DFT results

[HSE] monoclinic aluminium orthophosphate (AlPO4) (No. 4): calculated least direct gap = 7.44 eV, calculated band gap with spin-orbit coupling = 7.43 eV [observed: AlPO4 (phase not stated): optical gap 8.1 eV]
[HSE] orthorhombic TaNb2WTe8 (tantalum niobium tungsten telluride) (No. 44): calculated least direct gap = 0.36 eV
[HSE] tetragonal TlAg2CuF8 (thallium silver copper fluoride) (No. 82): calculated least direct gap = 1.16 eV, calculated band gap with spin-orbit coupling = 1.06 eV
[r2SCAN+rVV10] orthorhombic AcLaO2Te (No. 59): calculated least direct gap = 2.57 eV
[HSE] Cs2KScBr6 (Fm-3m): calculated least direct gap = 4.71 eV, calculated band gap with spin-orbit coupling = 4.61 eV
[HSE] tetragonal Cs2KReO4 (cesium potassium rhenium oxide) (No. 82): calculated least direct gap = 3.16 eV, calculated band gap with spin-orbit coupling = 2.92 eV, calculated least direct gap with spin-orbit coupling = 3.16 eV
[r2SCAN+U] trigonal NiYBO4 (No. 164): calculated least direct gap = 2.18 eV
[HSE] triclinic Ca2MnCr2O8·2H2O (No. 2): calculated least direct gap = 2.35 eV
[HSE] triclinic C14H15FO3S (No. 2): calculated least direct gap = 4.40 eV, calculated band gap with spin-orbit coupling = 4.36 eV
[r²SCAN] tetragonal Mg2ZrS4 (magnesium zirconium sulfide) (No. 91): calculated least direct gap = 1.87 eV
[HSE] monoclinic Ag2HgRhF8 (silver mercury rhodium fluoride) (No. 10): calculated least direct gap = 0.30 eV
[HSE] cubic HgAl2Se4 (mercury aluminum selenide) (No. 227): calculated least direct gap = 1.40 eV, calculated band gap with spin-orbit coupling = 1.26 eV, calculated least direct gap with spin-orbit coupling = 1.26 eV
[HSE] tetragonal AuAlSe2 (gold aluminum selenide) (No. 121): calculated least direct gap = 2.83 eV, calculated band gap with spin-orbit coupling = 2.56 eV, calculated least direct gap with spin-orbit coupling = 2.58 eV
[r2SCAN0] trigonal CsTa3O12Se2 (No. 164): calculated least direct gap = 5.36 eV
[r2SCANh] tetragonal Cd2GeTe4 (No. 82): calculated least direct gap = 1.42 eV, density = 5.70 g/cm³, energy above competing phases = 10 meV/atom
[HSE] monoclinic EuO2H2Cl (No. 11): calculated least direct gap = 2.88 eV